{"formula": "tetragonal AlHg2CuS4", "sg": "No. 121", "xc": "r2SCAN+rVV10", "dn_avg/dP [10⁻³ per GPa]": -14.59, "stress-optical constant C_max [per TPa]": 86.5, "highest AO figure of merit for longitudinal acoustic waves [10⁻¹⁵ s³/kg]": 97.78, "max. Brillouin FOM (n⁷p²/ρv) [10⁻⁹ m² s/kg]": 828}